PdMoNb₆ (Cmmm, #65); DFT (r2SCAN); cell volume (16 atoms): 276.5 Å³